Computed values

crystal	symmetry	system	theory	remark	result
GeTe<sub>4</sub>Zr	Cmc2<sub>1</sub>	-	r2SCAN+rVV10 shifted to the HSE06 gap	-	refractive index at long wavelengths 3.67; electronic permittivity 13.5; refractive index at 589 nm 4.16; birefringence at long wavelengths 0.551; birefringence at 589 nm 0.915; onset of direct absorption at 1 per μm 1.11 eV
S<sub>2</sub>Sc<sub>5</sub>	C2/c	-	r2SCAN	-	volume 20.3 Å³/atom
Cu<sub>3</sub>Mg	P6<sub>3</sub>/mmc	-	r2SCAN	-	shear modulus 37.8 GPa; Young's modulus 102 GPa; Poisson ratio 0.34; density 6.87 g/cm³; hydrostatic bulk modulus 108 GPa; universal anisotropy index 0.52
In<sub>2</sub>S<sub>3</sub>	R-3c	F substituting for S (FS)	DD-RSH-CAM	-	transition level above valence band (+1/0) 1.57 eV; transition level below conduction band (+1/0) 0.00 eV
Ga<sub>2</sub>O<sub>2</sub>ScY<sub>5</sub>	Amm2	-	r2SCAN	-	density of states within about 0.2 eV of the Fermi level 0.676 states/eV per atom
MgIrAuZn	Pmmm	193Ir Mössbauer spectrum	r2SCAN	-	isomer shift against Ir metal (Ir) -1.11 mm/s
interface of GaN with In<sub>0.125</sub>Al<sub>0.75</sub>Ga<sub>0.125</sub>N on a (0001) GaN substrate	-	-	HSE06 with spin–orbit coupling	this method failed a lab check: barrier for holes	hole barrier from the first layer into the second 0.368 eV
FMg<sub>2</sub>N	I4<sub>1</sub>/amd	-	r2SCAN	-	mean Bader basin volume (Mg) 5.0 Å³; mean Bader basin volume (N) 19.8 Å³; mean Bader basin volume (F) 14.0 Å³